[MACE-MPA-0 (machine-learned potential)] Au4Al5Ga3 [P-43m]: unit cell volume = 226.9 Å³, number of formula units Z = 1, volume per atom = 18.91 Å³
[HSE06] NaKSeS [P3m1]: unit-cell volume = 117.2 Å³, number of formula units Z = 1
[vdW-DF-C09] hexagonal LaPt3Al2 [P6/mmm]: volume of the unit cell (6 atoms) = 108.3 Å³
[PBEsol] tetragonal LaPtGe2Si [I4mm]: volume of the conventional unit cell = 191.6 Å³, number of formula units Z = 2